First-principles data

* YGaN2 (P2/m): DFT-HSE06 minimum optical phonon frequency ω_min at the Γ point (imaginary modes negative) -282.8 cm⁻¹
* yttrium oxytungstate (P2_12_12_1), W self-interstitial: r2SCAN with HSE06 band edges (remark: further charges may be stable; From another starting structure this defect rearranged the whole cell, so a lower form exists, its energies are upper limits, and its levels may be wrong) unpaired-electron count n_unp at a net charge of +6 0.00, unpaired-electron count n_unp at a net charge of +5 1, unpaired-electron count n_unp at a net charge of +2 0.00, unpaired-electron count n_unp at a net charge of +1 1, unpaired-electron count n_unp at a net charge of 0 0.00
* Li6NCl3 (P-3m1), neutral Cl-on-N antisite, 40-atom supercell, elemental reference states: DFT-PBEsol formation energy E_f 1.7 eV
* GdMnB4 (Pbam): DFT-r2SCAN real dielectric function ε_1(633 nm) 6.9, imaginary permittivity ε″ at 633 nm 16